C3GeSi6 (R3m, rhombohedral) by PET-OMat-S (machine-learned potential) -> compression modulus 119 GPa
KGdC2O6 (C2/c, monoclinic) by HSE06 hybrid DFT -> optical permittivity ε_opt 2.63, optical index n 1.62, birefringence magnitude 0.124, sub-gap reflectivity R 0.056, electronic contribution to the polarizability 11.2 Å³ per formula unit
CaSe2O5 (Pbca, orthorhombic), F_O center, on the 8c site with fractional coordinates (0.1, 0.52, 0.18) by r²SCAN with HSE06 band edges (remark: further charges may be stable) -> 0–0 transition energy for electron capture starting from charge state +1 2.67 eV, classical CC-diagram barrier to nonradiative electron trapping by a defect of charge +1 0.07 eV
Li2USnCl8 (P-1) by HSE06 hybrid DFT -> size of the largest magnetic moment inside any uranium atomic sphere 1.87 Bohr magnetons